{"formula": "V2GaN MAX phase", "xc": "r2SCAN", "average net Bader charge per V atom [e]": 1.18, "average net Bader charge per Ga atom [e]": -0.64, "average net Bader charge per N atom [e]": -1.71}